crystal  symmetry  method  remark  magnetic moment [μB/atom]
FeSr4O5  Immm, #71  r²SCAN+rVV10  -  0.0
ScLuS3  Pmmn, #59  r2SCAN  -  0.0
Er3NiPd2Sn3  P-62m  PBE  4f moments left out  0.0
KGe2SbTe4  R-3m, #166  r²SCAN+rVV10  -  0.0